Crystal & Symmetry & Method & Result \\
\hline
InS$_6$Tm$_3$ & Pnnm & r2SCAN meta-GGA & nearest neighbours (In–S) 2.45 Å; nearest neighbours (Tm–S) 2.68 Å \\
Co$_2$S$_2$Sc$_7$ & Imm2 & r2SCAN meta-GGA & nearest neighbours (Sc–Co) 2.51 Å; nearest neighbours (Sc–S) 2.67 Å \\
PtGeBi & P213 & r2SCAN meta-GGA & nearest neighbours (Pt–Ge) 2.51 Å; nearest neighbours (Ge–Bi) 2.81 Å \\
ScTeZn & R$\bar{3}$m & r²SCAN+rVV10 & nearest neighbours (Zn–Zn) 2.52 Å; nearest neighbours (Zn–Te) 2.86 Å; nearest neighbours (Sc–Te) 2.87 Å \\
BiPd$_2$Pt & P4/mmm & r2SCAN meta-GGA & nearest neighbours (Pd–Bi) 2.91 Å; nearest neighbours (Pd–Pt) 2.91 Å \\
CdKN$_3$O$_6$ & R3 & r2SCAN meta-GGA & nearest neighbours (N–O) 1.24 Å; nearest neighbours (Cd–O) 2.43 Å; nearest neighbours (K–O) 2.95 Å \\
TmOI & P4/nmm & r²SCAN+rVV10 & nearest neighbours (Tm–O) 2.20 Å; nearest neighbours (Tm–I) 3.31 Å \\
MgPt$_4$ & Imma & r2SCAN meta-GGA & nearest neighbours (Pt–Pt) 2.60 Å; nearest neighbours (Mg–Pt) 2.74 Å \\
AgCeNaSe$_3$ & P2$_1$/m & r²SCAN+rVV10 & nearest neighbours (Ag–Se) 2.61 Å; nearest neighbours (Ce–Se) 2.84 Å; nearest neighbours (Na–Se) 3.10 Å \\
NiSiY & I4$_1$md & r2SCAN meta-GGA & nearest neighbours (Ni–Si) 2.28 Å; nearest neighbours (Y–Ni) 2.98 Å \\
Ba$_4$C$_3$Cs$_3$F$_5$O$_9$ & P6$_3$mc & r2SCAN meta-GGA & nearest neighbours (C–O) 1.29 Å; nearest neighbours (Ba–F) 2.54 Å; nearest neighbours (Cs–F) 3.05 Å \\
CoFe$_3$ & I4/mmm & r2SCAN meta-GGA & nearest neighbours (Fe–Co) 2.45 Å; nearest neighbours (Fe–Fe) 2.45 Å \\
Hf3Ni4Ge4 & Immm & r2SCAN meta-GGA & nearest neighbours (Ni–Ge) 2.36 Å; nearest neighbours (Hf–Ge) 2.73 Å; nearest neighbours (Hf–Ni) 2.81 Å \\
AcAg$_2$F$_8$Hg & P$\bar{1}$ & r2SCAN meta-GGA & nearest neighbours (Ag–F) 2.22 Å; nearest neighbours (Hg–F) 2.27 Å; nearest neighbours (Ac–F) 2.47 Å \\
Ag$_2$MgSc$_2$ & P4/mbm & r2SCAN meta-GGA & nearest neighbours (Sc–Ag) 2.83 Å; nearest neighbours (Mg–Ag) 3.04 Å \\
Br$_8$Li$_2$PuU & P2/m & r²SCAN+U & nearest neighbours (Li–Br) 2.79 Å; nearest neighbours (Pu–Br) 2.84 Å; nearest neighbours (U–Br) 2.88 Å \\